Computed values

[r2SCAN] monoclinic InAuMg3 (#12): interband imaginary permittivity ε″ at 3 eV = 8.7, interband imaginary permittivity ε″ at 5 eV = 2.1
[r2SCAN] tetragonal PdIrLa2P2O2 (#115): interband imaginary permittivity ε″ at 3 eV = 7.5, interband imaginary permittivity ε″ at 5 eV = 5.0
[r2SCAN] hexagonal Al3PdRhNiZr3 (#174): interband imaginary permittivity ε″ at 0.5 eV = 20, interband imaginary permittivity ε″ at 0.75 eV = 27, interband imaginary permittivity ε″ at 1 eV = 37, interband imaginary permittivity ε″ at 1.25 eV = 38, interband imaginary permittivity ε″ at 1.5 eV = 30, interband imaginary permittivity ε″ at 2 eV = 29
[r2SCAN] cubic CdCoTb4 (#216): interband imaginary permittivity ε″ at 3 eV = 12, interband imaginary permittivity ε″ at 5 eV = 4.8
[r2SCAN] hexagonal CrTa2B6 (#191): interband imaginary permittivity ε″ at 3 eV = 12, interband imaginary permittivity ε″ at 5 eV = 8.8
[r2SCAN] tetragonal AuPd4Sr2Ge3 (#115): interband imaginary permittivity ε″ at 3 eV = 6.5, interband imaginary permittivity ε″ at 5 eV = 5.5
[r²SCAN+rVV10] monoclinic ZrScLa2Sb4 (#10): interband imaginary permittivity ε″ at 0.5 eV = 4.4, interband imaginary permittivity ε″ at 0.75 eV = 6.8, interband imaginary permittivity ε″ at 1 eV = 8.6, interband imaginary permittivity ε″ at 1.25 eV = 9.9, interband imaginary permittivity ε″ at 1.5 eV = 13, interband imaginary permittivity ε″ at 2 eV = 15
[r2SCAN] rhombohedral Au8Ag6Pt (#148): interband imaginary permittivity ε″ at 0.5 eV = 167, interband imaginary permittivity ε″ at 0.75 eV = 58, interband imaginary permittivity ε″ at 1 eV = 25, interband imaginary permittivity ε″ at 1.25 eV = 13, interband imaginary permittivity ε″ at 1.5 eV = 10, interband imaginary permittivity ε″ at 2 eV = 9.3
[r2SCAN] tetragonal AuRu2La5 (#140): interband imaginary permittivity ε″ at 3 eV = 14, interband imaginary permittivity ε″ at 5 eV = 7.4
[r2SCAN] TaNi2 (I4/mmm): interband imaginary permittivity ε″ at 3 eV = 37, interband imaginary permittivity ε″ at 5 eV = 13
[r²SCAN+rVV10] Sr3Hg2Sb4 (C2/m): interband imaginary permittivity ε″ at 3 eV = 16, interband imaginary permittivity ε″ at 5 eV = 6.7
[r2SCAN] tetragonal MgThGd2 (#123): interband imaginary permittivity ε″ at 3 eV = 12, interband imaginary permittivity ε″ at 5 eV = 4.9
[r2SCAN] Ca2PdPt4Si3 (P-4m2): interband imaginary permittivity ε″ at 0.5 eV = 87, interband imaginary permittivity ε″ at 0.75 eV = 41, interband imaginary permittivity ε″ at 1 eV = 27, interband imaginary permittivity ε″ at 1.25 eV = 23, interband imaginary permittivity ε″ at 1.5 eV = 19, interband imaginary permittivity ε″ at 2 eV = 16
[r2SCAN] tetragonal Sn4Pt3MgBa2 (#115): interband imaginary permittivity ε″ at 0.5 eV = 50, interband imaginary permittivity ε″ at 0.75 eV = 31, interband imaginary permittivity ε″ at 1 eV = 22, interband imaginary permittivity ε″ at 1.25 eV = 19, interband imaginary permittivity ε″ at 1.5 eV = 19, interband imaginary permittivity ε″ at 2 eV = 12
[r2SCAN] tetragonal Al8Si (#139): interband imaginary permittivity ε″ at 0.5 eV = 178, interband imaginary permittivity ε″ at 0.75 eV = 87, interband imaginary permittivity ε″ at 1 eV = 52, interband imaginary permittivity ε″ at 1.25 eV = 32, interband imaginary permittivity ε″ at 1.5 eV = 28, interband imaginary permittivity ε″ at 2 eV = 34
[r2SCAN] Y3CSb (P4/mbm): interband imaginary permittivity ε″ at 3 eV = 9.3, interband imaginary permittivity ε″ at 5 eV = 7.1
[r2SCAN] trigonal Sn2AgPd (#164): interband imaginary permittivity ε″ at 0.5 eV = 48, interband imaginary permittivity ε″ at 0.75 eV = 59, interband imaginary permittivity ε″ at 1 eV = 45, interband imaginary permittivity ε″ at 1.25 eV = 35, interband imaginary permittivity ε″ at 1.5 eV = 30, interband imaginary permittivity ε″ at 2 eV = 13
[r2SCAN] monoclinic PtPd2Ni (#12): interband imaginary permittivity ε″ at 0.5 eV = 110, interband imaginary permittivity ε″ at 0.75 eV = 91, interband imaginary permittivity ε″ at 1 eV = 54, interband imaginary permittivity ε″ at 1.25 eV = 40, interband imaginary permittivity ε″ at 1.5 eV = 32, interband imaginary permittivity ε″ at 2 eV = 22
[r2SCAN] orthorhombic Ga4Ir2ScY (#38): interband imaginary permittivity ε″ at 0.5 eV = 39, interband imaginary permittivity ε″ at 0.75 eV = 34, interband imaginary permittivity ε″ at 1 eV = 28, interband imaginary permittivity ε″ at 1.25 eV = 24, interband imaginary permittivity ε″ at 1.5 eV = 17, interband imaginary permittivity ε″ at 2 eV = 16
[r2SCAN] tetragonal GaAuRhBa2 (#129): interband imaginary permittivity ε″ at 3 eV = 4.9, interband imaginary permittivity ε″ at 5 eV = 5.7
[r2SCAN] YVB4 (P6/mmm): interband imaginary permittivity ε″ at 0.5 eV = 34, interband imaginary permittivity ε″ at 0.75 eV = 37, interband imaginary permittivity ε″ at 1 eV = 35, interband imaginary permittivity ε″ at 1.25 eV = 30, interband imaginary permittivity ε″ at 1.5 eV = 27, interband imaginary permittivity ε″ at 2 eV = 23
[r²SCAN+rVV10] monoclinic Zn2Ba3Sb4 (#12): interband imaginary permittivity ε″ at 0.5 eV = 1.0, interband imaginary permittivity ε″ at 0.75 eV = 1.6, interband imaginary permittivity ε″ at 1 eV = 2.7, interband imaginary permittivity ε″ at 1.25 eV = 2.5, interband imaginary permittivity ε″ at 1.5 eV = 3.0, interband imaginary permittivity ε″ at 2 eV = 9.1
[r2SCAN] cubic Zn23Sc6Ge (#225): interband imaginary permittivity ε″ at 0.5 eV = 103, interband imaginary permittivity ε″ at 0.75 eV = 74, interband imaginary permittivity ε″ at 1 eV = 49, interband imaginary permittivity ε″ at 1.25 eV = 32, interband imaginary permittivity ε″ at 1.5 eV = 23, interband imaginary permittivity ε″ at 2 eV = 22
[r2SCAN] tetragonal Cu3Pt4Si (#139): interband imaginary permittivity ε″ at 3 eV = 13, interband imaginary permittivity ε″ at 5 eV = 6.1